Computed values

Within r²SCAN, orthorhombic PdSbO4 in Cmmm, no. 65 is found to have a total magnetic moment of 0.00 μB per formula unit. monoclinic Co2Pd3Ni3 in Pm, no. 6 was studied in GGA-PBEsol (remark: another spin order may be lower), where its total magnetic moment equals 6.79 μB per formula unit. trigonal V3SBr7 in P3m1, no. 156 was studied in r2SCAN+U+rVV10, where its total magnetic moment equals 6.00 μB per formula unit. PbAl2O4 in Cmcm was studied in r²SCAN, where its total magnetic moment equals 0.00 μB per formula unit. Within r2SCAN+rVV10, trigonal KCaAu2Sb2 in P-3m1, no. 164 is found to have a total magnetic moment of 0.00 μB per formula unit. trigonal TlPu2O6 in P312, no. 149 was studied in r2SCAN+U, where its total magnetic moment equals 0.00 μB per formula unit. monoclinic MnAu6Zn in Cm, no. 8 was studied in r²SCAN, where its total magnetic moment equals 0.00 μB per formula unit. Within r²SCAN, cubic HfTaRe2 in Fm-3m, no. 225 is found to have a total magnetic moment of 0.00 μB per formula unit. Within HSEsol, tetragonal CaGa2SnAs4 in I-42m, no. 121 is found to have a total magnetic moment of 0.00 μB per formula unit. monoclinic Cd2Si(P2O7)2 in C2/c, no. 15 was studied in r²SCAN, where its total magnetic moment equals 0.00 μB per formula unit. Within AM05, orthorhombic GdNi in Cmcm, no. 63 (remark: in its own antiferromagnetic order) is found to have a total magnetic moment of 0.00 μB per formula unit. trigonal ZrRh2P2 in P-3m1, no. 164 was studied in r²SCAN, where its total magnetic moment equals 0.00 μB per formula unit. kappa-Fe3AlC was studied in GGA-PBEsol (remark: the magnetic order is undecided), where its total magnetic moment equals 1.3 μB per formula unit. Gd2AsN in P4/mmm was studied in HSE (remark: another spin order may be lower), where its total magnetic moment equals 14.00 μB per formula unit. cubic In8BiAs7 in F-43m, no. 216 was studied in r2SCAN+rVV10, where its total magnetic moment equals 0.00 μB per formula unit. Within r²SCAN, trigonal K3MgIrH6 in P312, no. 149 is found to have a total magnetic moment of 0.00 μB per formula unit. tetragonal V4MnNi15 in P4/mmm, no. 123 was studied in r²SCAN, where its total magnetic moment equals 7.46 μB per formula unit. Within r2SCAN+D4, 3R-NbS2 is found to have a total magnetic moment of 0.00 μB per formula unit. Within r²SCAN, orthorhombic Tl2SnS2 in Fddd, no. 70 is found to have a total magnetic moment of 0.00 μB per formula unit. Within r2SCAN+rVV10, C12H20N14Ni in P-1 is found to have a total magnetic moment of 2.00 μB per formula unit. ZnWN2 in P-6m2 was studied in B3LYP, where its total magnetic moment equals 0.00 μB per formula unit. tetragonal Fe4MnPd3 in P4/mmm, no. 123 was studied in GGA-PBEsol (remark: another spin order may be lower), where its total magnetic moment equals 15.43 μB per formula unit. Within r2SCAN+rVV10, tetragonal Be2SnGe2As2Te in P-4m2, no. 115 is found to have a total magnetic moment of 0.00 μB per formula unit. U3Ni3Sb4 in I-43d was studied in r²SCAN (remark: the magnetic order is undecided), where its total magnetic moment equals 0.00 μB per formula unit. orthorhombic CuMnCrO4 in Imma, no. 74 was studied in r2SCAN+U, where its total magnetic moment equals 6.00 μB per formula unit. NaCl-type CsF was studied in r2SCAN0, where its total magnetic moment equals 0.00 μB per formula unit. orthorhombic ScAlSi in Cmcm, no. 63 was studied in GGA-PBE, where its total magnetic moment equals 0.00 μB per formula unit. Within r2SCAN+rVV10, orthorhombic Cs3TlBr4 in Pmm2, no. 25 is found to have a total magnetic moment of 0.00 μB per formula unit. monoclinic ZnNiW2O8 in P2/c, no. 13 was studied in r2SCAN+U (remark: the magnetic order is undecided), where its total magnetic moment equals 2.00 μB per formula unit. Within r2SCANh, tetragonal Mg2Mn2SeTe3 in P-4m2, no. 115 (remark: not the ground state) is found to have a total magnetic moment of 10.0 μB per formula unit. hexagonal MnP in P63/mmc, no. 194 was studied in r²SCAN (remark: not the ground state), where its total magnetic moment equals 2.93 μB per formula unit. Within vdW-DF3-opt2, monoclinic BiAlO3 in Cm, no. 8 is found to have a total magnetic moment of 0.00 μB per formula unit.